First-principles data

r2SCAN+rVV10 gives zinc carbodiimide [R-3m, no. 166] a unit cell volume (hexagonal axes) of 125.6 Å³ and a number of atoms in the cell of 12. DFT-PBEsol predicts that GdNiAl4Ge2 [R-3m] has a volume of the conventional unit cell (hexagonal axes) of 440.0 Å³ and a number of atoms in the cell of 24. DFT (r2SCAN) predicts that SrCaMgWO6 [Pc] has a cell volume of 240.0 Å³ and a number of atoms in the cell of 20. DFT-PBEsol predicts that Mg<sub>2</sub>CdZnS<sub>4</sub> [Cm, no. 8] has a unit-cell volume of 355.2 Å³ and a number of atoms in the cell of 16.